DFT results

Calculations on the Ir8Pd (0 0 1) surface (I4/mmm, No. 139) (7.7 Å film) with GGA-PBEsol yield a work function Φ of 5.63 eV.
Calculations on a native nitrogen interstitial in Ge2ON2 (Cmc2_1, No. 36) with HSE (remark: further charges may be stable) yield an ε(−1/−3) − Ev of 4.07 eV and an Ec − ε(−1/−3) of 0.36 eV.
Calculations on Mg2CrBi (P-3m1, No. 164) with r2SCAN+rVV10 yield a ρ of 5.60 g/cc, a decomposition energy (negative if stable) of 81 meV per atom, an E_coh of 2.59 eV atom⁻¹ and a D(EF) of 0.11 per eV per atom.
Calculations on Y3P2Se (Immm, No. 71) with r²SCAN yield an Y 4d partial density of states at the Fermi level per eV per Y atom of 0.41, a P 3p partial density of states at the Fermi level per eV per P atom of 0.069 and a Se 4p partial density of states at the Fermi level per eV per Se atom of 0.058.
With HISS, we obtain for ZrTa2 (P6_3/mmc, No. 194) a density of electronic states g(E) within roughly 0.4 eV on either side of the Fermi level of 1.413 states/eV per atom.
Calculations on ordered CaHf0.5Ti0.5O3 (I4/m, No. 87) with SevenNet-0 (machine-learned potential) yield an atomic volume of 12.3 Å³ per atom.
With r²SCAN, we obtain for AgIn6Ga3 (P2_1/c, No. 14) a bulk resistivity times mean free path along the axis where the product is largest of 15.7 ×10⁻¹⁶ Ω m².
Calculations on IrPb (Cmcm, No. 63) with r²SCAN yield a density of electronic states g(E) within roughly 0.4 eV on either side of the Fermi level of 0.533 states/eV per atom, a Hill-averaged shear modulus GH of 51.93 GPa, a Young's modulus (Voigt–Reuss–Hill average) of 139.0 GPa, a νH of 0.339, a polycrystalline P-wave velocity of 3.673 km/s and a transverse wave speed cT in a polycrystalline solid of 1.814 km/s.
With r²SCAN, we obtain for BaAl2TeO6 (C2/c, No. 15) a stiffness coefficient c46 of -4.6 GPa.
With r2SCAN+rVV10, we obtain for K3P11 (Pbcn) a stiffness coefficient c44 of 5.7 GPa, a stiffness coefficient c55 of 6.4 GPa and a stiffness coefficient c66 of 6.1 GPa.
With r²SCAN, we obtain for Zr5Si3N (P6_3/mcm, No. 193) an ωp of 2.62 eV, a Fermi velocity vF (rms) of 3.68 ×10⁵ m/s, an interconnect figure of merit ρλ of 27.4 ×10⁻¹⁶ Ω m², a minimum plasma energy ħω_p of 2.24 eV, a maximum plasma energy ħω_p of 3.27 eV and a resistivity × MFP along the best axis of 19.0 ×10⁻¹⁶ Ω m².
With r2SCAN+U shifted to the HSE06 gap, we obtain for PtCrSbO6 (P4_2nm, No. 102) an ordinary index no at 589 nm (E ⊥ c) of 2.30 and a refractive index at 589 nm for light polarized along c of 2.49.
With DD-r2SCANH, we obtain for strontium hexafluoroplumbate (Fm-3m, No. 225) (on the lattice of SrThF6) a theoretical direct band gap of 10.07 eV.
Calculations on PbZrO4 (I41md) with r²SCAN yield a maximum e33 over all directions of 0.39 C m⁻², a max. longitudinal piezo coefficient d of 1.7 pC/N, a maximum shear piezoelectric response d_shear of 2.0 pC/N, a hydrostatic charge coefficient dh (absolute value) of 0.4 pC/N, a piezoelectric voltage constant g33 maximized over crystal orientation of 8.5 mV m/N and a highest electromechanical coupling constant K² (thickness mode) of 0.2 %.
Calculations on AgMnIO6 (P312, No. 149) with r²SCAN yield an energy above the hull (EAH) of 8 meV per atom, an E_coh of 3.55 eV atom⁻¹, a ρ of 5.64 g/cc and a heat of formation with spin-orbit effects included of -0.831 eV atom⁻¹.
With RPBE, we obtain for the NiCu16ZnGe6 (0 0 1) surface (Pm, No. 6) an E_ads(H) from RPBE of -0.16 eV.
Calculations on tetragonal KN3 (I4/mcm) with the RPA on formation and cohesion (on r2SCAN's orbitals) yield a RPA formation energy of -0.02 eV atom⁻¹. Experimentally, it has a formation enthalpy of -0.33 kcal/mol.
Calculations on strontium lanthanum aluminate (P2_1/c, No. 14) with HSE yield an atomic volume of 14.2 Å³ per atom.
Calculations on Ba2SnAs2 (P4/mbm, No. 127) with r2SCAN+rVV10 yield an electron occupation of the 4s subshell per arsenic atom of 1.8, a centroid of the occupied As 4s PDOS (EF = 0) of -10.86 eV, an electron occupation of the 4p subshell per arsenic atom of 4.1 and a centroid of the occupied As 4p PDOS (EF = 0) of -2.91 eV.
With r2SCAN+rVV10, we obtain for C4H8N2OS (P2_1/c, No. 14) a B/G ratio of 3.29, a vl of 3.64 km/s, a transverse wave speed cT of 1.69 km/s, an average speed of sound of 1.90 km/s, a Debye temperature TD of 268 K and a minimum lattice thermal conductivity κ_min of 0.87 W/m·K.
Calculations on Ca2RhPt2 (Immm, No. 71) with r²SCAN yield a Re(ε) at 633 nm of -0.08 and a dielectric loss factor ε″ at 633 nm wavelength of 15.
With r2SCAN+rVV10, we obtain for a film of cubic Nb3Sn(111) on rhombohedral Sb2Te3(0001) (remark: this method failed a lab check: work of separation) a work of interfacial separation of 2.61 J m-2.
With r²SCAN, we obtain for Ir3Cu2 (R-3m, No. 166) a principal component of the electric field gradient at the copper site of -2.37 ×10²¹ V/m², a Cu quadrupolar asymmetry parameter ηQ of 0.00, an absolute value of eQV_zz/h at the copper nucleus of 12.6 MHz and a highest Cu NQR frequency of 6.29 MHz.
Calculations on InBi (P4/nmm) with r²SCAN yield an electrical resistivity due to phonon scattering at 300 K in the direction of highest conductivity, calculated with r²SCAN of 41.37 micro-ohm cm, a resistivity ratio of the least conductive to the most conductive direction at the r2SCAN level of 1.87, an electrical resistivity due to phonon scattering at 77 K, calculated with Ziman's formula and the r2SCAN functional of 11.35 micro-ohm cm, a temperature coefficient of the phonon-limited resistivity at 300 K in r2SCAN of 0.339 % per K, a Drude relaxation time at 300 K (r2SCAN) of 9.3 fs and an unscreened plasma frequency ωp from the r²SCAN functional of 3.27 eV.
Calculations on Cu2SiSe3 (Cmc2_1, No. 36) with r²SCAN yield a theoretical smallest direct gap of 0.99 eV.
With r2SCAN+rVV10 with HSE06 band edges, we obtain for a tetragonal YSi2(103)/hexagonal MoTe2(0001) stack (remark: this method failed a lab check: a barrier's change between two metals on one substrate) a φBn of 0.29 eV and a φBp of 0.92 eV.
With r²SCAN, we obtain for LuCuGa2 (Cmcm, No. 63) an unscreened Drude plasma frequency ħω_p of 4.55 eV, a lowest bare plasma energy over all polarisations of 4.15 eV, a lowest bulk plasmon energy of 14.72 eV, a percentage of solar radiation absorbed by an opaque slab of 42 %, a luminous transmittance T_lum for a 10 nm thin film of 17 % and a width of the hyperbolic frequency range of 0.00 eV.
With HSE, we obtain for RbAsSe2 (C2/c, No. 15) a theoretical band gap of 2.40 eV.
With r2SCAN shifted to the HSE06 gap, we obtain for Ca4MnN4 (Pnma) a theoretical energy difference ΔE (absorption onset minus band gap) of 0.01 eV, an energy at which direct absorption first reaches 10 per micrometre of 2.13 eV, an α_dir(589 nm) of 5.9 per μm and an ideal solar cell efficiency for a 0.5 μm thick absorber with direct absorption only of 19.8 %.
With HSE06+SOC, we obtain for LaYZn2As2O2 (P4mm) an intrinsic Seebeck coefficient at 900 K with DOS scattering of -542 uV/K.
Calculations on CsAuSe2 (P4/mbm) with r2SCAN+rVV10 yield an electron occupation of the 5p subshell per cesium atom of 6.0, a centre of gravity of the occupied Cs 5p states with respect to the top of the valence band of -8.02 eV, an electron occupation of the 5d subshell per gold atom of 9.2, a centre of gravity of the occupied Au 5d states with respect to the top of the valence band of -4.21 eV, an electron occupation of the 4p subshell per selenium atom of 4.7 and a centre of gravity of the occupied Se 4p states with respect to the top of the valence band of -1.98 eV.
Calculations on Mo2Rh3 (I4/mmm) with PET-OMat-S (machine-learned potential) (remark: without LO-TO splitting) yield a top zone-centre optical mode of 215 1/cm.